Computed values

MACE-MPA-0 (machine-learned potential) predicts that Sr₄CdCuP₂As₂ in Pm (remark: without LO-TO splitting) has an ω_max(Γ) of 336 cm^-1.
r²SCAN+rVV10 predicts that the MgCd₂Te₃(33-1) surface in Cc (top layer MgCd₂Te₃, then MgCd₂Te₃, from the bulk band edges) has a surface ionization potential (IP) of 5.76 eV.
r2SCAN predicts that the Pd₁₃B₂(1-11) surface in P-1 has a specific surface energy of 1.76 J/m2.
r²SCAN+U predicts that NiCoGaO4 in P4122 has a root-mean-square displacement of oxygen along the c axis at 298 K of 0.066 Å and an rms displacement of O perpendicular to c at 298 K of 0.065 Å.